- SrRu2GeP (space group No. 107): WC density of states within about 0.2 eV of the Fermi level 0.463 states/eV per atom
- K3PaU2As6 (space group C2/m): r²SCAN+rVV10 electrons per atom (filled shells, K 3p) 6.0, band centre from the valence band top (filled shells, K 3p) -13.70 eV, electrons per atom (filled shells, Pa 6d) 2.9, electrons per atom (filled shells, Pa 5f) 1.6, band centre from the valence band top (filled shells, Pa 5f) -0.63 eV, electrons per atom (filled shells, U 6d) 2.7